Computed values

## CuCo₂Ni (I4̄m2, tetragonal)
PBEsol+DMFT results
electronic heat capacity coefficient γ: 104.60 mJ/(mol K²)

## RhPt (R-3m)
PBEsol+DMFT results
electronic heat capacity coefficient γ: 9.398 mJ/(mol K²)

## Ti₃Fe₂Al (P4/mmm, tetragonal)
PBEsol+DMFT results
electronic heat capacity coefficient γ: 16.674 mJ/(mol K²)

## FeCuSbAsS₆ (R3, rhombohedral)
PBEsol+DMFT results
electronic heat capacity coefficient γ: 31.46 mJ/(mol K²)

## ordered Ta₁.₅Nb₀.₅N (P3m1, trigonal)
PBEsol+DMFT results
electronic heat capacity coefficient γ: 2.466 mJ/(mol K²)

## Ir₂Ni₃ (I4/mmm, tetragonal)
PBEsol+DMFT results
electronic heat capacity coefficient γ: 21.870 mJ/(mol K²)

## D022 VPd3 (I4/mmm)
PBEsol+DMFT results
electronic heat capacity coefficient γ: 15.892 mJ/(mol K²)

## LaNiPdAs₂ (I4̄m2, tetragonal), +1% biaxial strain in the (110) plane
PBEsol+DMFT results
electronic heat capacity coefficient γ: 4.995 mJ/(mol K²)

## RhInO₄ (P2₁/c, monoclinic)
PBEsol+DMFT results
electronic heat capacity coefficient γ: 15.630 mJ/(mol K²)

## ordered Hf₀.₅Ti₀.₅ZrO (Pm, monoclinic), Pm order with 62% unlike pairs
PBEsol+DMFT results
electronic heat capacity coefficient γ: 2.316 mJ/(mol K²)

## Co₄Ni₈Cu (C2/m, monoclinic)
PBEsol+DMFT results
electronic heat capacity coefficient γ: 339.2 mJ/(mol K²)

## Hf2IrCo2, (100) film, about 10 Å thick (on the ordered crystal's own axes), with Ni for the outermost Co
PBEsol+DMFT results
electronic heat capacity coefficient γ: 11.365 mJ/(mol K²)

## NbNiSi (P4/nmm, tetragonal)
PBEsol+DMFT results
electronic heat capacity coefficient γ: 7.353 mJ/(mol K²)

## Hf₂Ti₂CN₃ (P3̄m1, trigonal)
PBEsol+DMFT results
electronic heat capacity coefficient γ: 5.976 mJ/(mol K²)

## TiZr₅C₆ (C2/m, monoclinic)
PBEsol+DMFT results
electronic heat capacity coefficient γ: 3.89 mJ/(mol K²)

## RuPt (Pm-3m)
PBEsol+DMFT results
electronic heat capacity coefficient γ: 8.604 mJ/(mol K²)